Calculated properties

ordered Cd₀.₅Zn₀.₅O in I4₁/amd, no. 141 | LDA (remark: doubtful: it includes the strain energy of another functional's geometry) | ΔH_f: -1.46 eV per atom
InPS4 in C2/m | r2SCAN and r2SCAN+rVV10 | electronic dielectric constant: 5.67 | ε_ionic: 4.65 | index of refraction (n): 2.38 | birefringence δ: 0.407 | sub-bandgap reflectance: 0.167 | α_e: 19.9 Å³ per formula unit; vs expt.: InPS4 (I-4): refractive index 2.4253 (at 508.6 nm, in the basal plane)
intermetallic HfZrCuIn in P4mm, no. 99 | r2SCAN | V_zz(In): -10.7 ×10²¹ V/m² | EFG asymmetry (In): 0.00 | absolute value of the nuclear quadrupole coupling constant of indium: 200 MHz | highest In NQR frequency: 33.4 MHz
Ta6Mo3Fe in P21/m | r2SCAN | magnitude of the Fe spin magnetic moment with spin-orbit coupling: 1.80 μ_B
Ca6Zn2Al in Immm | r2SCAN | distance between nearest zinc atoms: 2.57 Å | closest Ca–Zn contact distance: 3.03 Å | closest Zn–Al contact distance: 3.21 Å | closest Ca–Al contact distance: 3.32 Å
magnesium zinc oxide (MgZn₂O₃) in Cc, no. 9 | r2SCAN | V_zz(Mg): -0.145 ×10²¹ V/m² | EFG asymmetry (Mg): 0.59 | absolute value of the nuclear quadrupole coupling constant of magnesium: 0.696 MHz | highest Mg NQR frequency: 0.197 MHz
ordered WSe₀.₅S₁.₅ in Pm, no. 6 | r2SCAN with spin–orbit coupling (remark: The undoped crystal's own electrons and holes change the coefficient by 10 μV/K or more up to 10¹⁸ per cm³ at 900 K, and the second set's often at heavier doping and lower temperature too. Those values hang on the gap, and on giving electrons and holes the same relaxation time. r2SCAN usually makes a gap too narrow. HSE06 gives these bands a gap of 1.39 eV) | intrinsic electrical conductivity divided by the relaxation time at 600 K: 0.00027 ×10¹⁸ per Ω m s | intrinsic electrical conductivity divided by the relaxation time at 900 K: 0.014 ×10¹⁸ per Ω m s
wurtzite AlN, lanthanum substitutional on aluminum | DD-RSH-CAM (remark: further charges may be stable) | E(0/+1) - E_VBM: 1.26 eV | E_CBM - E(0/+1): 5.21 eV
CClF₃ in Cmc2₁, no. 36, at 4 GPa | MACE-MPA-0+D3(BJ) (machine-learned potential) | average volume per atom: 13.3 Å³ per atom
Ca2ZnSb2 in Cmc21, holes | r2SCAN with spin–orbit coupling (remark: The undoped crystal's own electrons and holes change the coefficient by 10 μV/K or more up to 10¹⁸ per cm³ at 600 K and up to 10¹⁹ at 900 K, and the second set's often at heavier doping and lower temperature too. Those values, of which some even have their sign reversed, hang on the gap, and on giving electrons and holes the same relaxation time. r2SCAN usually makes a gap too narrow. HSE06 gives these bands a gap of 0.49 eV) | peak thermoelectric power factor per relaxation time at 300 K: 3.3 ×10¹⁰ W/(m K² s) | peak thermoelectric power factor per relaxation time at 600 K: 10 ×10¹⁰ W/(m K² s) | peak thermoelectric power factor per relaxation time at 900 K: 18 ×10¹⁰ W/(m K² s)
strontium gallium titanium sulfide (Sr₂GaTiS₅) in Cmc2₁, no. 36 | r2SCAN shifted to the HSE06 gap | α at 589 nm (direct transitions only): 0.00 per μm | maximum theoretical PV efficiency for a 0.5-micrometer-thick absorber (direct absorption only): 8.4 %
Sr6Bi2SbN in P21/c | r2SCAN+rVV10 | calculated energy gap: 0.81 eV
orthorhombic LaRh(001) deposited on monoclinic Cu₂GeSe₃(010) | r2SCAN+rVV10 with HSE06 band edges (remark: this method failed a lab check: a barrier's change between two metals on one substrate) | n-type barrier height: -0.14 eV | p-type barrier height: 0.62 eV
Ti6GeTe2 in P-62m | r2SCAN | d ln M/d ln V: 1.86 | B: 118 GPa
Ag₂BGaO₄ in I4̄, no. 82, silicon substitutional on boron | HSE06 (remark: further charges may be stable) | E_CBM - E(0/+1): 0.04 eV
Ge–Al₀.₅Ga₀.₅As₀.₅₆₂₅P₀.₄₃₇₅ heterointerface, coherently strained to (110)-oriented Ge | HSE06 with spin–orbit coupling | valence band offset of Ge with respect to Al₀.₅Ga₀.₅As₀.₅₆₂₅P₀.₄₃₇₅: 1.072 eV | calculated energy gap of Ge: 0.716 eV | calculated energy gap of Al₀.₅Ga₀.₅As₀.₅₆₂₅P₀.₄₃₇₅: 1.972 eV
strontium aluminum germanide (SrAl₂Ge₂) in P3̄m1, no. 164 | HSE06 with spin–orbit coupling | intrinsic electrical conductivity divided by the relaxation time at 300 K: 5.8 ×10¹⁸ per Ω m s | intrinsic electrical conductivity divided by the relaxation time at 600 K: 9.9 ×10¹⁸ per Ω m s | intrinsic electrical conductivity divided by the relaxation time at 900 K: 15 ×10¹⁸ per Ω m s
CeCrO₆Sb in P3̄1c, no. 163 | HSE06 | calculated minimum direct band gap: 2.60 eV | calculated band gap with SOC: 2.42 eV
As₂Ba₂Mg₂O in C2/m, no. 12 | r2SCAN | closest Mg–O contact distance: 1.98 Å | closest Mg–As contact distance: 2.63 Å | closest Ba–O contact distance: 2.96 Å
cesium sodium thallium chloride (Cs₂NaTlCl₄) in P2/m, no. 10 | r2SCAN+rVV10 | splitting of the top two valence bands: 1.05 eV
strontium scandium oxide (SrScO₂) in C2/c, no. 15 | r2SCAN | average volume per atom: 18.6 Å³ per atom
intermetallic LaRh₂Ga in R3̄m, no. 166 | r2SCAN | ΔH_f: -0.77 eV per atom
intermetallic Pd₆NiAu in P4/mmm, no. 123, spins alternating (001) planes | PBEsol (remark: doubtful) | net magnetization: 0.00 μ_B/atom
Ba2SrWO6 in P21/c | r2SCAN | m_e*: 0.90 m0
AgCu₂SbSe₄(1 0 1) in I4̄2m, no. 121, top layer a half-occupied layer of Ag, then Se | r2SCAN | Ag surface-atom displacement along the outward normal, referenced to the slab center: -1.14 Å
AgGaGe2O6 in C2/c | r2SCAN | electron effective mass at 18° from the normal to the ab plane: 0.32 m0 | electron effective mass along the b axis: 0.38 m0 | electron m* at 18° relative to the a axis: 0.39 m0
intermetallic Mg₈Au₂Ga in C2/m, no. 12 | r2SCAN | ⟨V_Bader⟩(Mg): 7.9 Å³ | ⟨V_Bader⟩(Au): 52.9 Å³ | ⟨V_Bader⟩(Ga): 49.6 Å³
gamma-CaO₄S in P6₂22, no. 180 | r2SCAN | main Raman peak position: 1021 1/cm | area percentage of the strongest Raman peak: 49 | scattering efficiency of the strongest Raman line: 68 ×10⁻⁹ per cm per sr | sum of the scattering efficiencies of all Raman lines: 140 ×10⁻⁹ per cm per sr | average electronic dielectric constant: 2.34; vs expt.: CaO4S (anhydrite, Cmcm): electronic permittivity 2.5 (polycrystal, at optical frequencies)
scandium ruthenium rhodium germanide (Sc₃RuRh₂Ge₃) in Amm2, no. 38, (1 0 2)-oriented surface, top layer 2 Ge, then 2 Sc | r2SCAN | E_vac − E_F: 3.96 eV
AgIrO₈S₂ in C2/m, no. 12, antisite iridium on the silver sublattice | r2SCAN with HSE06 band edges (remark: further charges may be stable) | unpaired electron count at charge +2: 0.00 | unpaired electron count at charge +1: 1 | unpaired electron count at charge 0: 2
manganese tin oxide (Mn₃SnO₆) in Pc, no. 7 | r2SCAN+U | shear modulus G: 74.6 GPa | modulus of elasticity: 192 GPa | Poisson's ratio σ: 0.29 | density: 5.77 g/cm^3 | B: 140 GPa | universal anisotropy factor A_U: 0.52
magnesium cadmium telluride (MgCd₂Te₃) in Cc, no. 9 | r2SCAN+rVV10 | density: 5.11 g/cm^3 | decomposition energy (negative if stable): 1 meV atom⁻¹ | cohesive energy: 2.67 eV per atom